{"formula": "ScZrAu2Zn2", "sg": "P-3m1", "xc": "r2SCAN", "E_above_hull [meV atom⁻¹]": 38, "crystal binding energy relative to isolated atoms [eV atom⁻¹]": 3.84, "electronic density of states at the Fermi level N(E_F) [per eV per atom]": 0.54, "Sommerfeld constant without mass enhancement [mJ/(mol K²)]": 7.62, "density [g/cm^3]": 10.32, "formation enthalpy with spin-orbit coupling [eV atom⁻¹]": -0.616}
{"formula": "TiHf3CN3", "sg": "Amm2", "xc": "PBEsol+DMFT", "Sommerfeld coefficient [mJ/(mol K²)]": 6.824}
{"formula": "CsMgSb", "sg": "P4/nmm", "xc": "r2SCAN+rVV10", "heat capacity C_v at 50 K [J/(mol K)]": 37.2, "heat capacity C_v at 100 K [J/(mol K)]": 57.3, "heat capacity C_v at 200 K [J/(mol K)]": 69.3, "heat capacity C_v at 298 K [J/(mol K)]": 72.0, "heat capacity C_v at 600 K [J/(mol K)]": 74.1, "heat capacity C_v at 1000 K [J/(mol K)]": 74.7}
{"formula": "V6Ge2B", "sg": "P-62m", "xc": "r2SCAN", "E_above_hull [meV atom⁻¹]": 49, "crystal binding energy relative to isolated atoms [eV atom⁻¹]": 5.14, "electronic density of states at the Fermi level N(E_F) [per eV per atom]": 0.58, "Sommerfeld constant without mass enhancement [mJ/(mol K²)]": 12.33, "density [g/cm^3]": 6.68}